orthorhombic Ta4VB6 in Cmmm, no. 65 | PET-MAD-S 1.6 (machine-learned potential) | volume of the conventional unit cell 227.1 Å³ | number of atoms in the cell 22
CaPbCr2O6 in Imm2 | r2SCAN meta-GGA | unit cell volume 218.4 Å³ | number of atoms in the cell 20
hexagonal TaVN2 in P-6, no. 174 | GGA-PBEsol | unit-cell volume (Z = 3) 121.5 Å³
WPt3In2 in P4/mmm | AM05 | volume of the conventional unit cell (Z = 1) 98.58 Å³
trigonal LuCuZnAs2 in P3m1, no. 156 | PET-MAD-S 1.6 (machine-learned potential) | unit cell volume 93.26 Å³ | number of formula units Z 1
monoclinic EuTiCr3As5 in Cm, no. 8 | r2SCAN meta-GGA | volume of the unit cell (40 atoms) 757.2 Å³ | volume per atom 18.93 Å³
rhombohedral LaCr2AlO6 in R3, no. 146 | MACE-MPA-0+D3(BJ) (machine-learned potential) (remark: not the ground state) | volume of the conventional unit cell (hexagonal axes, 30 atoms) 330.7 Å³ | volume per atom 11.02 Å³
orthorhombic Mg2CdTi3Ru3Ir3 in Imm2, no. 44 | AM05 | unit cell volume 349.5 Å³ | number of formula units Z 2 | volume per atom 14.56 Å³